- NaPrP2S6 (space group #14): self-consistent phonons (a learned potential corrected by r²SCAN, on DFT's structure as the potential relaxed it when warm) temperature from which it is stable by SCPH in a potential corrected to r2SCAN 0.0 K, anharmonicity σ, without zero-point motion, at 300 K by SCPH in a potential corrected to r2SCAN 0.19, static frequency of the softest mode that doubles the cell at 300 K by SCPH in a potential corrected to r2SCAN 17 cm⁻¹, static frequency of the lowest optical mode at Γ at 300 K by SCPH in a potential corrected to r2SCAN 49 cm⁻¹, lowest static frequency in the superlattice at 300 K by SCPH in a potential corrected to r2SCAN 17 cm⁻¹, vibrational entropy at 300 K by SCPH in a potential corrected to r2SCAN 287 J/(mol K)
- GeSi (space group R-3m): self-consistent phonons (a learned potential corrected by r²SCAN, on DFT's structure as the potential relaxed it when warm) temperature from which it is stable by SCPH in a potential corrected to r2SCAN 0.0 K, anharmonicity σ, without zero-point motion, at 300 K by SCPH in a potential corrected to r2SCAN 0.14, static frequency of the softest mode that doubles the cell at 300 K by SCPH in a potential corrected to r2SCAN 69 cm⁻¹, static frequency of the lowest optical mode at Γ at 300 K by SCPH in a potential corrected to r2SCAN 83 cm⁻¹, lowest static frequency in the superlattice at 300 K by SCPH in a potential corrected to r2SCAN 43 cm⁻¹, vibrational entropy at 300 K by SCPH in a potential corrected to r2SCAN 49.8 J/(mol K)
- Rb2Ce3O6 (space group C2/m): self-consistent phonons (a learned potential corrected by r²SCAN, on DFT's structure as the potential relaxed it when warm) temperature from which it is stable by SCPH in a potential corrected to r2SCAN 0.0 K, anharmonicity σ, without zero-point motion, at 300 K by SCPH in a potential corrected to r2SCAN 0.23, static frequency of the softest mode that doubles the cell at 300 K by SCPH in a potential corrected to r2SCAN 34 cm⁻¹, static frequency of the lowest optical mode at Γ at 300 K by SCPH in a potential corrected to r2SCAN 49 cm⁻¹, lowest static frequency in the superlattice at 300 K by SCPH in a potential corrected to r2SCAN 33 cm⁻¹, vibrational entropy at 300 K by SCPH in a potential corrected to r2SCAN 328 J/(mol K)
- Sr3ZnON2 (space group #123): self-consistent phonons (a learned potential corrected by r²SCAN, on DFT's structure as the potential relaxed it when warm) temperature from which it is stable by SCPH in a potential corrected to r2SCAN 0.0 K, anharmonicity σ, without zero-point motion, at 600 K by SCPH in a potential corrected to r2SCAN 0.39, static frequency of the softest mode that doubles the cell at 600 K by SCPH in a potential corrected to r2SCAN 37 cm⁻¹, static frequency of the lowest optical mode at Γ at 600 K by SCPH in a potential corrected to r2SCAN 85 cm⁻¹, lowest static frequency in the superlattice at 600 K by SCPH in a potential corrected to r2SCAN 37 cm⁻¹, vibrational entropy at 600 K by SCPH in a potential corrected to r2SCAN 307.3 J/(mol K)